{"compound": "Ga1 Gd1 O12 Rb2 Si4", "space_group": "C2/c", "method": "r2SCAN", "volume of the conventional unit cell [Å³]": 2469, "number of formula units Z": 8}
{"compound": "Al4 Cu1 Ge2 La1", "space_group": "P4/mmm", "method": "PBEsol", "cell volume [Å³]": 147.9, "number of atoms in the cell": 8}